When Hf2Si (dihafnium silicide) in #140 is calculated with M06-SX, the unit cell volume (12 atoms) is 222.2 Å³ and the volume per atom is 18.51 Å³.

When La2Se3 (lanthanum sesquiselenide) in #167 is calculated with PET-OMAD-S (machine-learned potential), the cell volume (hexagonal axes, 30 atoms) is 984.0 Å³.

When Ca2SrBa3O6 in #189 is calculated with PBEsol, the cell volume V is 205.5 Å³, the number of formula units Z is 1 and the volume per atom is 17.12 Å³.

We ran AM05 on GaAl3Ru2 in #5 and found that its unit cell volume is 164.0 Å³ and its number of formula units Z is 2.

We ran MACE-MPA-0 (machine-learned potential) on Cd5TaSc4 in #123 and found that its unit cell volume is 215.2 Å³ and its number of formula units Z is 1.

We ran r²SCAN+D3(BJ) on NbSe2H in #160 and found that its unit-cell volume (hexagonal axes) is 201.2 Å³ and its number of formula units Z is 3.

We ran PBEsol on Au4Ca4Sb3As in #44 and found that its cell volume (24 atoms) is 575.3 Å³.

We ran AM05 on Na2O2 (sodium peroxide) in #189 and found that its unit cell volume (12 atoms) is 151.3 Å³.

When K2NiF4-type barium orthoplumbate is calculated with SevenNet-l3i5 (machine-learned potential), the cell volume is 259.2 Å³ and the number of atoms in the cell is 14.

When monoclinic copper(II) oxide in #15 is calculated with r²SCAN+U, the volume of the unit cell (8 atoms) is 84.88 Å³.

We ran r²SCAN on Au6Ti in #12 and found that its unit cell volume (28 atoms) is 480.8 Å³.

When Zr6N2O in P-31m is calculated with rMS-RPBEl, the unit cell volume is 147.3 Å³ and the number of atoms in the cell is 9.

When AuKTe in #187 is calculated with r²SCAN, the unit-cell volume is 94.92 Å³ and the number of atoms in the cell is 3.

When clinopyroxene MnCaGe2O6 is calculated with r²SCAN+U, the volume of the conventional unit cell (Z = 4) is 497.2 Å³.

When In4GaP4Bi in #44 is calculated with PET-OMat-S (machine-learned potential), the cell volume is 551.9 Å³, the number of formula units Z is 2 and the volume per atom is 27.60 Å³.

When TaMg2LaN4 in #152 is calculated with PBEsol, the volume of the conventional unit cell (24 atoms) is 348.5 Å³ and the volume per atom is 14.52 Å³.

When AlLaCaO4 in #107 is calculated with r²SCAN, the volume of the unit cell (14 atoms) is 168.8 Å³.

When AlGaPSb in #156 is calculated with PBE, the volume of the conventional unit cell (4 atoms) is 102.5 Å³.

When RbNbO8P2 in #14 is calculated with r²SCAN, the volume of the unit cell (48 atoms) is 748.3 Å³ and the volume per atom is 15.59 Å³.

We ran BEEF-vdW on Al2Co in #63 and found that its conventional cell volume is 156.1 Å³, its number of atoms in the cell is 12 and its volume per atom is 13.01 Å³.

When SrMg2Bi2 in P-3m1 is calculated with r²SCAN, the volume of the conventional unit cell (5 atoms) is 161.2 Å³.

When Sn3Se2Te4 in P-3m1 is calculated with rVV10, the cell volume V is 273.8 Å³ and the number of atoms in the cell is 9.

We ran LDA on PtLi in #187 and found that its cell volume V (2 atoms) is 26.15 Å³ and its volume per atom is 13.08 Å³.

We ran SevenNet-l3i5 (machine-learned potential) on Al9Y2Ca in #166 and found that its cell volume (hexagonal axes, 36 atoms) is 728.1 Å³.

When CaKP in #187 is calculated with HSEsol, the volume of the unit cell (Z = 1) is 100.7 Å³.

We ran r²SCAN on Ca2H3Br in #164 and found that its unit cell volume (Z = 1) is 90.31 Å³.

We ran r²SCAN+U on Gd2CuO4 (gadolinium cuprate) in #139 and found that its unit-cell volume (14 atoms) is 179.1 Å³.

We ran PBE on Pb3Si5C4 in #156 and found that its volume of the unit cell (Z = 1) is 214.5 Å³.

We ran r²SCAN on InNi3Y3Sb2 in #44 and found that its unit cell volume (18 atoms) is 387.7 Å³.

When CuMg2O3 in #71 is calculated with PBE, the unit cell volume (Z = 2) is 115.6 Å³.

When Mg2NiRh in #123 is calculated with r²SCAN, the volume of the conventional unit cell (4 atoms) is 56.85 Å³.

When MgCdS2 in #36 is calculated with CHGNet 0.3.0 (machine-learned potential), the conventional cell volume is 367.8 Å³, the number of formula units Z is 4 and the volume per atom is 22.99 Å³.